DFT results

Pr2Br5 in P21/m; r2SCAN+rVV10; bulk modulus divided by modulus of rigidity: 1.76; P-wave velocity VP: 3.15 km/s; shear-wave speed cs: 1.79 km/s; Debye-averaged speed of sound: 1.99 km/s; Debye characteristic temperature: 188 K; minimum lattice thermal conductivity: 0.38 W m⁻¹ K⁻¹
lanthanum iridium gallium silicide La2Ir4GaSi3 in P-4m2; r²SCAN (remark: metallic, and in good metals electrons carry most of the heat); bulk modulus divided by modulus of rigidity: 2.90; P-wave velocity VP: 4.73 km/s; shear-wave speed cs: 2.30 km/s; Debye-averaged speed of sound: 2.59 km/s; Debye characteristic temperature: 295 K; minimum lattice thermal conductivity: 0.76 W m⁻¹ K⁻¹
CaLaMgNbO6 in Cm; r²SCAN; bulk modulus divided by modulus of rigidity: 1.89; P-wave velocity VP: 6.97 km/s; shear-wave speed cs: 3.88 km/s; Debye-averaged speed of sound: 4.32 km/s; Debye characteristic temperature: 557 K; minimum lattice thermal conductivity: 1.5 W m⁻¹ K⁻¹
NiTa2Te2O10 in P-1; r2SCAN+U; bulk modulus divided by modulus of rigidity: 1.27; P-wave velocity VP: 4.59 km/s; shear-wave speed cs: 2.85 km/s; Debye-averaged speed of sound: 3.14 km/s; Debye characteristic temperature: 402 K; minimum lattice thermal conductivity: 1.1 W m⁻¹ K⁻¹
Ra2Mg(BO3)2 in R-3m; r²SCAN; bulk modulus divided by modulus of rigidity: 2.98; P-wave velocity VP: 4.36 km/s; shear-wave speed cs: 2.10 km/s; Debye-averaged speed of sound: 2.36 km/s; Debye characteristic temperature: 297 K; minimum lattice thermal conductivity: 0.85 W m⁻¹ K⁻¹
ScAgAu2 intermetallic in Pmmn; r²SCAN (remark: metallic, and in good metals electrons carry most of the heat); bulk modulus divided by modulus of rigidity: 3.33; P-wave velocity VP: 3.65 km/s; shear-wave speed cs: 1.69 km/s; Debye-averaged speed of sound: 1.90 km/s; Debye characteristic temperature: 216 K; minimum lattice thermal conductivity: 0.57 W m⁻¹ K⁻¹
BaRhIn6 intermetallic in P4/mmm; r²SCAN (remark: metallic, and in good metals electrons carry most of the heat); bulk modulus divided by modulus of rigidity: 2.13; P-wave velocity VP: 3.57 km/s; shear-wave speed cs: 1.92 km/s; Debye-averaged speed of sound: 2.14 km/s; Debye characteristic temperature: 214 K; minimum lattice thermal conductivity: 0.47 W m⁻¹ K⁻¹
strontium yttrium boride SrYB12 in P4/mmm; r²SCAN (remark: metallic, and in good metals electrons carry most of the heat); bulk modulus divided by modulus of rigidity: 1.55; P-wave velocity VP: 9.30 km/s; shear-wave speed cs: 5.48 km/s; Debye-averaged speed of sound: 6.07 km/s; Debye characteristic temperature: 836 K; minimum lattice thermal conductivity: 2.4 W m⁻¹ K⁻¹
MgIrSn intermetallic in F-43m; r²SCAN (remark: metallic, and in good metals electrons carry most of the heat); bulk modulus divided by modulus of rigidity: 3.05; P-wave velocity VP: 4.24 km/s; shear-wave speed cs: 2.03 km/s; Debye-averaged speed of sound: 2.28 km/s; Debye characteristic temperature: 249 K; minimum lattice thermal conductivity: 0.62 W m⁻¹ K⁻¹
C17H18O3 in P-1; r2SCAN+rVV10; bulk modulus divided by modulus of rigidity: 2.42; P-wave velocity VP: 3.96 km/s; shear-wave speed cs: 2.04 km/s; Debye-averaged speed of sound: 2.29 km/s; Debye characteristic temperature: 332 K; minimum lattice thermal conductivity: 1.1 W m⁻¹ K⁻¹
LaPt2Al9 intermetallic in I41/amd; r²SCAN (remark: metallic, and in good metals electrons carry most of the heat); bulk modulus divided by modulus of rigidity: 2.00; P-wave velocity VP: 5.46 km/s; shear-wave speed cs: 2.99 km/s; Debye-averaged speed of sound: 3.33 km/s; Debye characteristic temperature: 385 K; minimum lattice thermal conductivity: 0.96 W m⁻¹ K⁻¹
lanthanum rhodium iridium boride LaRhIr2B in P4/mmm; r²SCAN (remark: metallic, and in good metals electrons carry most of the heat); bulk modulus divided by modulus of rigidity: 2.66; P-wave velocity VP: 4.71 km/s; shear-wave speed cs: 2.36 km/s; Debye-averaged speed of sound: 2.64 km/s; Debye characteristic temperature: 314 K; minimum lattice thermal conductivity: 0.84 W m⁻¹ K⁻¹
Zr6PtIn2 intermetallic in P-62m; r²SCAN (remark: metallic, and in good metals electrons carry most of the heat); bulk modulus divided by modulus of rigidity: 2.05; P-wave velocity VP: 4.67 km/s; shear-wave speed cs: 2.54 km/s; Debye-averaged speed of sound: 2.83 km/s; Debye characteristic temperature: 300 K; minimum lattice thermal conductivity: 0.68 W m⁻¹ K⁻¹
strontium gallium germanide Sr2Ga3Ge in Pmm2; r²SCAN (remark: metallic, and in good metals electrons carry most of the heat); bulk modulus divided by modulus of rigidity: 1.17; P-wave velocity VP: 4.65 km/s; shear-wave speed cs: 2.93 km/s; Debye-averaged speed of sound: 3.23 km/s; Debye characteristic temperature: 328 K; minimum lattice thermal conductivity: 0.68 W m⁻¹ K⁻¹
Mg(NO3)2 in Pa-3; r²SCAN; bulk modulus divided by modulus of rigidity: 3.22; P-wave velocity VP: 5.12 km/s; shear-wave speed cs: 2.40 km/s; Debye-averaged speed of sound: 2.70 km/s; Debye characteristic temperature: 352 K; minimum lattice thermal conductivity: 1.1 W m⁻¹ K⁻¹
lutetium rhenium carbide Lu5Re2C7 in Cmmm; r²SCAN (remark: metallic, and in good metals electrons carry most of the heat); bulk modulus divided by modulus of rigidity: 1.59; P-wave velocity VP: 5.25 km/s; shear-wave speed cs: 3.07 km/s; Debye-averaged speed of sound: 3.40 km/s; Debye characteristic temperature: 428 K; minimum lattice thermal conductivity: 1.1 W m⁻¹ K⁻¹
scandium zirconium nitride Sc5Zr4N10 in C2/m; r²SCAN (remark: metallic, and in good metals electrons carry most of the heat); bulk modulus divided by modulus of rigidity: 1.43; P-wave velocity VP: 8.91 km/s; shear-wave speed cs: 5.36 km/s; Debye-averaged speed of sound: 5.93 km/s; Debye characteristic temperature: 768 K; minimum lattice thermal conductivity: 2.1 W m⁻¹ K⁻¹
cobalt aluminum germanide CoAlGe in Pnma; r²SCAN (remark: metallic, and in good metals electrons carry most of the heat); bulk modulus divided by modulus of rigidity: 1.77; P-wave velocity VP: 6.21 km/s; shear-wave speed cs: 3.52 km/s; Debye-averaged speed of sound: 3.92 km/s; Debye characteristic temperature: 481 K; minimum lattice thermal conductivity: 1.3 W m⁻¹ K⁻¹
CaSc2In3 intermetallic in P4/mmm; r²SCAN (remark: metallic, and in good metals electrons carry most of the heat); bulk modulus divided by modulus of rigidity: 2.18; P-wave velocity VP: 4.09 km/s; shear-wave speed cs: 2.18 km/s; Debye-averaged speed of sound: 2.44 km/s; Debye characteristic temperature: 251 K; minimum lattice thermal conductivity: 0.56 W m⁻¹ K⁻¹
Nb2MoFe in P4/mmm; r²SCAN (remark: metallic, and in good metals electrons carry most of the heat); bulk modulus divided by modulus of rigidity: 2.99; P-wave velocity VP: 5.55 km/s; shear-wave speed cs: 2.67 km/s; Debye-averaged speed of sound: 3.00 km/s; Debye characteristic temperature: 356 K; minimum lattice thermal conductivity: 0.96 W m⁻¹ K⁻¹
Mn2Zn6Ga intermetallic in Fmmm; r²SCAN (remark: metallic, and in good metals electrons carry most of the heat); bulk modulus divided by modulus of rigidity: 1.94; P-wave velocity VP: 4.50 km/s; shear-wave speed cs: 2.49 km/s; Debye-averaged speed of sound: 2.77 km/s; Debye characteristic temperature: 341 K; minimum lattice thermal conductivity: 0.90 W m⁻¹ K⁻¹
yttrium aluminum oxide Y3AlO in Cmcm; r²SCAN (remark: metallic, and in good metals electrons carry most of the heat); bulk modulus divided by modulus of rigidity: 1.47; P-wave velocity VP: 5.69 km/s; shear-wave speed cs: 3.40 km/s; Debye-averaged speed of sound: 3.76 km/s; Debye characteristic temperature: 402 K; minimum lattice thermal conductivity: 0.90 W m⁻¹ K⁻¹
V2SiO7 in P63/m; r²SCAN; bulk modulus divided by modulus of rigidity: 1.08; P-wave velocity VP: 5.80 km/s; shear-wave speed cs: 3.73 km/s; Debye-averaged speed of sound: 4.10 km/s; Debye characteristic temperature: 498 K; minimum lattice thermal conductivity: 1.2 W m⁻¹ K⁻¹
hafnium palladium phosphide Hf2PdP2 in P63/mmc; r²SCAN (remark: metallic, and in good metals electrons carry most of the heat); bulk modulus divided by modulus of rigidity: 2.75; P-wave velocity VP: 4.92 km/s; shear-wave speed cs: 2.43 km/s; Debye-averaged speed of sound: 2.73 km/s; Debye characteristic temperature: 317 K; minimum lattice thermal conductivity: 0.83 W m⁻¹ K⁻¹
calcium silver phosphide CaAg4P2 in R-3m; r²SCAN (remark: metallic, and in good metals electrons carry most of the heat); bulk modulus divided by modulus of rigidity: 3.29; P-wave velocity VP: 3.98 km/s; shear-wave speed cs: 1.85 km/s; Debye-averaged speed of sound: 2.08 km/s; Debye characteristic temperature: 233 K; minimum lattice thermal conductivity: 0.60 W m⁻¹ K⁻¹
dysprosium chromium germanide DyCr6Ge6 in Amm2; r²SCAN (remark: metallic, and in good metals electrons carry most of the heat); bulk modulus divided by modulus of rigidity: 1.04; P-wave velocity VP: 5.08 km/s; shear-wave speed cs: 3.30 km/s; Debye-averaged speed of sound: 3.62 km/s; Debye characteristic temperature: 429 K; minimum lattice thermal conductivity: 1.0 W m⁻¹ K⁻¹
Zr6CoGa2H10 in P-62c; r²SCAN (remark: metallic, and in good metals electrons carry most of the heat); bulk modulus divided by modulus of rigidity: 2.08; P-wave velocity VP: 5.84 km/s; shear-wave speed cs: 3.16 km/s; Debye-averaged speed of sound: 3.52 km/s; Debye characteristic temperature: 480 K; minimum lattice thermal conductivity: 1.4 W m⁻¹ K⁻¹
titanium nickel silicide Ti4Ni4Si7 in I4/mmm; r²SCAN (remark: metallic, and in good metals electrons carry most of the heat); bulk modulus divided by modulus of rigidity: 1.65; P-wave velocity VP: 7.86 km/s; shear-wave speed cs: 4.55 km/s; Debye-averaged speed of sound: 5.05 km/s; Debye characteristic temperature: 643 K; minimum lattice thermal conductivity: 1.7 W m⁻¹ K⁻¹
GeSbTe3 in P21/m; r2SCAN+rVV10 (remark: metallic, and in good metals electrons carry most of the heat); bulk modulus divided by modulus of rigidity: 3.04; P-wave velocity VP: 2.75 km/s; shear-wave speed cs: 1.31 km/s; Debye-averaged speed of sound: 1.48 km/s; Debye characteristic temperature: 141 K; minimum lattice thermal conductivity: 0.31 W m⁻¹ K⁻¹
calcium yttrium titanium oxide Ca3YTi4O12 in Pm; r2SCAN+U (remark: metallic, and in good metals electrons carry most of the heat); bulk modulus divided by modulus of rigidity: 1.95; P-wave velocity VP: 8.51 km/s; shear-wave speed cs: 4.70 km/s; Debye-averaged speed of sound: 5.23 km/s; Debye characteristic temperature: 696 K; minimum lattice thermal conductivity: 2.0 W m⁻¹ K⁻¹
cesium manganese selenide CsMnSe2 in C2/c; r2SCAN+rVV10; bulk modulus divided by modulus of rigidity: 2.19; P-wave velocity VP: 2.39 km/s; shear-wave speed cs: 1.27 km/s; Debye-averaged speed of sound: 1.42 km/s; Debye characteristic temperature: 133 K; minimum lattice thermal conductivity: 0.27 W m⁻¹ K⁻¹
niobium nickel boride NbNi2B4 in Immm; r²SCAN (remark: metallic, and in good metals electrons carry most of the heat); bulk modulus divided by modulus of rigidity: 1.91; P-wave velocity VP: 8.21 km/s; shear-wave speed cs: 4.56 km/s; Debye-averaged speed of sound: 5.08 km/s; Debye characteristic temperature: 737 K; minimum lattice thermal conductivity: 2.3 W m⁻¹ K⁻¹